[r²SCAN] ZnIrBa2Se6 in Fm-3m: unit cell volume = 1032 Å³, number of atoms in the cell = 40
[r²SCAN] Si15N19 in C2/m: unit cell volume (Z = 4) = 1480 Å³
[rVV10] half-Heusler CoNbSb: unit cell volume = 219.8 Å³, number of formula units Z = 4
[PET-OMat-S (machine-learned potential)] AlTlNAs in R3m: unit cell volume (hexagonal axes, 24 atoms) = 465.5 Å³
[MACE-MPA-0 (machine-learned potential)] SnNaH in P2_1/m: unit cell volume = 129.0 Å³, number of atoms in the cell = 6
[r²SCAN] A15 OsNb3 in Pm-3n: unit cell volume = 136.3 Å³, number of formula units Z = 2
[MACE-MPA-0 (machine-learned potential)] TlCdInI3Br3 in P1: unit cell volume = 364.4 Å³, number of atoms in the cell = 9
[MACE-MPA-0 (machine-learned potential)] TaNbRuCo3 in R3m: unit cell volume (hexagonal axes) = 242.4 Å³, number of atoms in the cell = 18, volume per atom = 13.46 Å³
[r²SCAN] Li2ZnH in R-3m: unit cell volume (hexagonal axes, Z = 3) = 135.8 Å³
[AM05] thallous telluride in C2/c: unit cell volume = 4394 Å³, number of atoms in the cell = 132
[HSE] RuNbSi2 in P4/nmm: unit cell volume = 118.1 Å³, number of formula units Z = 2, volume per atom = 14.77 Å³
[GGA-PBEsol] OsGe in P2_13: unit cell volume = 116.2 Å³, number of atoms in the cell = 8, volume per atom = 14.52 Å³
[vdW-DF] MgTi3N in Pm-3m: unit cell volume (Z = 1) = 76.20 Å³, volume per atom = 15.24 Å³
[GGA-PBEsol] Be3Zn3SiGe5As12 in C2: unit cell volume (48 atoms) = 1002 Å³
[GGA-PBEsol] GeO in Fm-3m: unit cell volume = 103.7 Å³, number of formula units Z = 4
[GGA-PBEsol] Bi2Sn2Ni3 in C2/m: unit cell volume = 265.0 Å³, number of atoms in the cell = 14